Calculated properties

1. ScGeSe in P4/nmm, neutral Se interstitial, 24-atom cell: DFT-HSE06 density of states N(E) averaged over approximately E_F ± 0.4 eV 0.146 states/eV per atom
2. rhombohedral Tl2Cs4O in R-3m, no. 166: DFT-HSE06 calculated band gap E_g 0.0 eV
3. C12H14Cl2N2O2 in C2/c: r2SCAN+rVV10 calculated band gap E_g 4.2 eV
4. tetragonal NpRb2F8 in I4/mmm, no. 139: DFT-HSE06 calculated band gap E_g 3.3 eV
5. monoclinic hafnium oxide, La-on-Hf substitution: DFT-HSE06 (remark: shallow levels aren't counted) most negative thermodynamically stable charge state -1 e
6. trigonal RhNiKBr6 in P312, no. 149: r2SCAN+U+rVV10 shifted to the HSE06 gap photon energy hν at the 1 per micron onset of direct absorption 3.07 eV, calculated offset of the absorption onset above the band gap 0.09 eV, photon energy hν at the 10 per micron onset of direct absorption 3.15 eV, α_dir(589 nm) 0.00 per μm, photovoltaic efficiency limit of a 0.5 μm film from direct optical transitions 3.7 %
7. AlB2-type tantalum diboride: TM calculated band gap E_g 0.0 eV [lab value: band gap = 0 eV (metallic, no gap)]
8. Sr4P2O(001)/PbSe(100) interface: r2SCAN+rVV10 with HSE06 band edges valence band step from PbSe to Sr4P2O -1.07 eV, conduction band step from PbSe to Sr4P2O 0.528 eV